- Zr2CuPdAl2 (space group C2/m): r2SCAN volume of the unit cell 200.7 Å³, number of formula units Z 2
- Pd5Li (space group Cmmm): r2SCAN unit cell volume (Z = 2) 173.8 Å³
- LaY2O4 (space group Cmcm, #63): r2SCAN conventional cell volume 414.7 Å³, number of formula units Z 4
- TaCr2 (space group I41/amd): PET-OMat-S (machine-learned potential) unit cell volume 166.3 Å³, number of formula units Z 4, volume per atom 13.86 Å³
- K2TaNbO6 (space group P4mm, #99): PET-OMat-S (machine-learned potential) conventional cell volume 133.7 Å³, number of formula units Z 1
- ZrTeO4 (space group Cmmm, #65): SevenNet-l3i5 (machine-learned potential) volume of the unit cell 168.4 Å³, number of atoms in the cell 12
- BaSiN2 (space group I-42d, #122): HSE06 unit cell volume 229.1 Å³, number of atoms in the cell 16
- Ti6InGe (space group P-6m2): MS2 unit cell volume (Z = 1) 134.3 Å³
- Ba2Au2Sn (space group Immm, #71): r2SCAN+SOC unit cell volume (Z = 2) 303.1 Å³
- V2MnRu3 (space group P4/mmm, #123): r2SCAN (remark: not the ground state) cell volume V (Z = 1) 81.49 Å³, volume per atom 13.58 Å³
- RbAgC2N2 (space group R-3, #148): PET-OMat-S (machine-learned potential) unit cell volume (hexagonal axes) 1502 Å³, number of atoms in the cell 54
- PtPb2 (space group I4/mcm, #140): r2SCAN+rVV10 cell volume V (12 atoms) 280.7 Å³
- NbTe2 (space group P63/mmc, #194): r2SCAN+rVV10 unit cell volume 160.5 Å³, number of formula units Z 2, volume per atom 26.75 Å³
- SrCa2Sn4 (space group Immm): PBEsol unit-cell volume 427.6 Å³, number of formula units Z 2
- LiO2 (space group Pnnm, #58): HSE06 cell volume (6 atoms) 50.79 Å³
- bcc Ir: PBE volume of the unit cell (2 atoms) 30.14 Å³
- Ni2GeSi (space group Pmn21, #31): PET-MAD-S 1.6 (machine-learned potential) volume of the conventional unit cell 100.8 Å³, number of formula units Z 2, volume per atom 12.60 Å³
- Zn4SeTe3 (space group Cm): PET-MAD-S 1.6 (machine-learned potential) unit-cell volume 432.9 Å³, number of formula units Z 2
- Y2NbRu2 (space group C2/c, #15): r2SCAN volume of the unit cell 427.0 Å³, number of atoms in the cell 20
- La2MnCoSi6 (space group Amm2): r2SCAN cell volume V 341.7 Å³, number of atoms in the cell 20
- Bi2O2S (space group Pnnm, #58): PBEsol unit cell volume 173.8 Å³, number of atoms in the cell 10
- Ba3Pt2Zn2As4 (space group C2/m): r2SCAN cell volume (22 atoms) 537.7 Å³
- Mg5S3Se2 (space group Immm, #71): HSE06 unit cell volume 373.2 Å³, number of atoms in the cell 20
- hcp Ru (space group P63/mmc): PBE unit cell volume (2 atoms) 27.54 Å³, volume per atom 13.77 Å³
- SrCoSO2 (space group P4/mmm, #123): PET-OMat-S (machine-learned potential) unit cell volume (Z = 1) 75.37 Å³, volume per atom 15.07 Å³
- EuGeN2 (space group P3m1): PBEsol conventional cell volume (4 atoms) 61.42 Å³
- CaGeTe2 (space group P4/mmm): r2SCAN volume of the conventional unit cell 119.4 Å³, number of formula units Z 1
- RbNa2P (space group Pmmn, #59): SCAN+rVV10 unit cell volume (Z = 2) 235.2 Å³
- BaZn2Al5 (space group Immm, #71): PET-MAD-S 1.6 (machine-learned potential) unit-cell volume (16 atoms) 317.6 Å³, volume per atom 19.85 Å³
- Mg2CdZnO4 (space group P4/mmm, #123): PBE cell volume V 88.44 Å³, number of formula units Z 1
- MnTe (space group P63/mmc): CHGNet 0.3.0 (machine-learned potential) (remark: not the ground state) unit-cell volume (4 atoms) 90.93 Å³
- NbSiP (space group P4/nmm, #129): PBEsol unit cell volume (Z = 2) 89.07 Å³, volume per atom 14.84 Å³